Ga2TeSe2 [I41md]; strained cells' levels (r2SCAN, without spin-orbit coupling); electron DP constant: 0.8 eV
CdMg5O6 [C2/m]; strained cells' levels (r2SCAN, without spin-orbit coupling); electron DP constant: 6.1 eV
ZrSe2 (zirconium(IV) selenide) [P-3m1], temperature: 300, bands: hse06, carriers: electrons, doping: 19; strained cells' levels (r2SCAN, without spin-orbit coupling); electron DP constant: 3.2 eV